* TlInCr2O8 (#12): DFT (r2SCAN) field gradient Vzz (Cr) 1.19 ×10²¹ V/m², field gradient's asymmetry (Cr) 0.77, quadrupole coupling size (Cr) 4.31 MHz, highest NQR line (Cr) 2.36 MHz
* Zn2TeSe (#160), zinc vacancy (V(Zn)), site 3a: 0 0 0.49: r²SCAN+rVV10 with HSE06 band edges transition level above valence band (0/-1) 0.06 eV, transition level below conduction band (0/-1) 1.48 eV, transition level above valence band (-1/-2) 0.25 eV, transition level below conduction band (-1/-2) 1.30 eV
* Ni6TeO6F6 (#148): DFT (r2SCAN) density 5.02 g/cm³, cohesive energy 4.39 eV/atom
* HoMn2O5 (Pbam): r²SCAN+U shear modulus 92.8 GPa, Young's modulus 238 GPa, Poisson ratio 0.28, density 6.80 g/cm³, hydrostatic bulk modulus 173 GPa, universal anisotropy index 0.36 [experimental value: density 6.69 g/cm³ (X-ray)]
* LuAlO3 (Pnma): G0W0@r²SCAN (with r²SCAN's spin-orbit coupling added) calculated least direct gap by G0W0 with spin-orbit coupling 8.72 eV, calculated excess of the least direct gap over the band gap by G0W0 with spin-orbit coupling 0.00 eV
* chalcopyrite BeSnN2: r²SCAN + spin-orbit coupling valence spin splitting 0.00 meV, conduction spin splitting 0.00 meV
* YbMn2Si2 (#139): DFT (r2SCAN) energy of formation -0.57 eV per atom
* Nb2GaC MAX phase: hybrid DFT (HSE06) energy of formation -0.69 eV per atom